Simulation summary

| Crystal | Symmetry | Functional | Result |
|---|---|---|---|
| Th2Pt4BeSi3 | P-4m2 | r2SCAN | energy above hull 1 meV/atom; cohesive energy 6.38 eV/atom; states at Fermi level 0.54 per eV per atom; unenhanced Sommerfeld coefficient 12.8 mJ/(mol K²); density 12.68 g/cm³; formation energy with spin-orbit coupling -1.132 eV/atom |
| monoclinic TlEuOs₂O₈ | C2/c, no. 15 | r2SCAN | energy above hull 0.0 meV/atom; cohesive energy 5.17 eV/atom; states at Fermi level 0.38 per eV per atom; unenhanced Sommerfeld coefficient 10.6 mJ/(mol K²); density 8.95 g/cm³; formation energy with spin-orbit coupling -1.561 eV/atom |
| Sc4NiAl3 | P4/mmm | r2SCAN | energy above hull 54 meV/atom; cohesive energy 4.42 eV/atom; states at Fermi level 0.40 per eV per atom; unenhanced Sommerfeld coefficient 7.60 mJ/(mol K²); density 3.62 g/cm³ |
| Ba2Mg17 | R-3m | r2SCAN | energy above hull 0.0 meV/atom; cohesive energy 1.81 eV/atom; states at Fermi level 0.51 per eV per atom; unenhanced Sommerfeld coefficient 22.6 mJ/(mol K²); density 2.26 g/cm³ |
| trigonal AcInIO₆ | P312, no. 149 | r2SCAN | energy above hull 93 meV/atom; cohesive energy 4.36 eV/atom; states at Fermi level 0.07 per eV per atom; unenhanced Sommerfeld coefficient 1.53 mJ/(mol K²); density 6.68 g/cm³; formation energy with spin-orbit coupling -1.656 eV/atom |
| MgFe6Ge4 | R-3m | r2SCAN | energy above hull 50 meV/atom; cohesive energy 4.16 eV/atom; states at Fermi level 0.35 per eV per atom; unenhanced Sommerfeld coefficient 9.0 mJ/(mol K²); density 7.24 g/cm³ |
| tetragonal Sc₄TaIr₅ | P4/mmm, no. 123 | r2SCAN | energy above hull 69 meV/atom; cohesive energy 6.93 eV/atom; states at Fermi level 0.50 per eV per atom; unenhanced Sommerfeld coefficient 11.9 mJ/(mol K²); density 13.23 g/cm³; formation energy with spin-orbit coupling -0.946 eV/atom |
| cubic Cs₄NaCr₃Br₁₂ | Im3̄m, no. 229 | r2SCAN+U+rVV10 | energy above hull 5 meV/atom; states at Fermi level 0.08 per eV per atom; unenhanced Sommerfeld coefficient 3.6 mJ/(mol K²); density 4.54 g/cm³ |